DFT results

r2SCAN + SOC gives electrons in BaMo3O10 (P21/c) a S (300 K, doping 1e+18 cm⁻³) of -633 μV/K, a S (300 K, doping 1e+19 cm⁻³) of -435 μV/K, a S (300 K, doping 1e+20 cm⁻³) of -244 μV/K and a S (300 K, doping 1e+21 cm⁻³) of -75 μV/K.

r2SCAN + SOC gives electrons in Li2Nb4O11 (C2/c) a S (300 K, doping 1e+18 cm⁻³) of -641 μV/K, a S (300 K, doping 1e+19 cm⁻³) of -443 μV/K, a S (300 K, doping 1e+20 cm⁻³) of -249 μV/K and a S (300 K, doping 1e+21 cm⁻³) of -70 μV/K.

r2SCAN + SOC predicts that n-type carriers in MgGaRhO₄ (Imma) (remark: The undoped crystal's own electrons and holes change the coefficient by 10 μV/K or more up to 10¹⁸ per cm³ at 900 K, and the second set's often at heavier doping and lower temperature too. Those values hang on the gap, and on giving electrons and holes the same relaxation time. r2SCAN usually makes a gap too narrow. HSE06 gives these bands a gap of 2.60 eV) has a S (300 K, doping 1e+18 cm⁻³) of -417 μV/K, a S (300 K, doping 1e+19 cm⁻³) of -225 μV/K, a S (300 K, doping 1e+20 cm⁻³) of -77 μV/K and a S (300 K, doping 1e+21 cm⁻³) of -54 μV/K.

r2SCAN + SOC gives hole-type charge carriers in Ba₃WO₆ (R3̄) (remark: The holes are so heavy that they may hop rather than move in bands, which the calculation assumes) a S (300 K, doping 1e+18 cm⁻³) of 779 μV/K, a S (300 K, doping 1e+19 cm⁻³) of 580 μV/K, a S (300 K, doping 1e+20 cm⁻³) of 382 μV/K and a S (300 K, doping 1e+21 cm⁻³) of 184 μV/K.

r2SCAN + SOC predicts that hole-type charge carriers in LaSb₃O₉ (Cmcm) has a S (300 K, doping 1e+18 cm⁻³) of 636 μV/K, a S (300 K, doping 1e+19 cm⁻³) of 438 μV/K, a S (300 K, doping 1e+20 cm⁻³) of 243 μV/K and a S (300 K, doping 1e+21 cm⁻³) of 67 μV/K.

r2SCAN + SOC predicts that hole-type charge carriers in ordered In₀.₇₅Ga₀.₂₅N (Cm) (remark: The undoped crystal's own electrons and holes change the coefficient by 10 μV/K or more up to 10¹⁹ per cm³ at 600 K and up to 10²⁰ at 900 K, and the second set's often at heavier doping and lower temperature too. Those values, of which some even have their sign reversed, hang on the gap, and on giving electrons and holes the same relaxation time. r2SCAN usually makes a gap too narrow. HSE06 gives these bands a gap of 1.02 eV) has a S (300 K, doping 1e+18 cm⁻³) of 526 μV/K, a S (300 K, doping 1e+19 cm⁻³) of 334 μV/K, a S (300 K, doping 1e+20 cm⁻³) of 176 μV/K and a S (300 K, doping 1e+21 cm⁻³) of 87 μV/K.

r2SCAN + SOC predicts that hole-type charge carriers in RbSnIO₆ (P6₃22) (remark: The holes are so heavy that they may hop rather than move in bands, which the calculation assumes) has a S (300 K, doping 1e+18 cm⁻³) of 722 μV/K, a S (300 K, doping 1e+19 cm⁻³) of 523 μV/K, a S (300 K, doping 1e+20 cm⁻³) of 327 μV/K and a S (300 K, doping 1e+21 cm⁻³) of 143 μV/K.

r2SCAN + SOC predicts that n-type carriers in Ga₂Te₅ (Cc) (remark: The undoped crystal's own electrons and holes change the coefficient by 10 μV/K or more up to 10¹⁹ per cm³ at 900 K, and the second set's often at heavier doping and lower temperature too. Those values hang on the gap, and on giving electrons and holes the same relaxation time. r2SCAN usually makes a gap too narrow. HSE06 gives these bands a gap of 1.11 eV) has a S (300 K, doping 1e+18 cm⁻³) of -545 μV/K, a S (300 K, doping 1e+19 cm⁻³) of -349 μV/K, a S (300 K, doping 1e+20 cm⁻³) of -164 μV/K and a S (300 K, doping 1e+21 cm⁻³) of -16 μV/K.

r2SCAN + SOC gives hole-type charge carriers in RbCu₂TaTe₄ (Ama2) (remark: The undoped crystal's own electrons and holes change the coefficient by 10 μV/K or more up to 10¹⁸ per cm³ at 900 K, and the second set's often at heavier doping and lower temperature too. Those values hang on the gap, and on giving electrons and holes the same relaxation time. r2SCAN usually makes a gap too narrow. HSE06 gives these bands a gap of 1.70 eV) a S (300 K, doping 1e+18 cm⁻³) of 527 μV/K, a S (300 K, doping 1e+19 cm⁻³) of 331 μV/K, a S (300 K, doping 1e+20 cm⁻³) of 155 μV/K and a S (300 K, doping 1e+21 cm⁻³) of 50 μV/K.

r2SCAN + SOC predicts that holes in LuBi2O4I (P4/mmm) has a S (300 K, doping 1e+18 cm⁻³) of 611 μV/K, a S (300 K, doping 1e+19 cm⁻³) of 413 μV/K, a S (300 K, doping 1e+20 cm⁻³) of 216 μV/K and a S (300 K, doping 1e+21 cm⁻³) of 52 μV/K.

r2SCAN + SOC gives hole-type charge carriers in orthorhombic Ag₂SO₄ a S (300 K, doping 1e+18 cm⁻³) of 691 μV/K, a S (300 K, doping 1e+19 cm⁻³) of 494 μV/K, a S (300 K, doping 1e+20 cm⁻³) of 300 μV/K and a S (300 K, doping 1e+21 cm⁻³) of 127 μV/K.

r2SCAN + SOC gives n-type carriers in La₂Zr₂O₇ (C2/m) a S (300 K, doping 1e+18 cm⁻³) of -416 μV/K, a S (300 K, doping 1e+19 cm⁻³) of -224 μV/K and a S (300 K, doping 1e+20 cm⁻³) of -74 μV/K.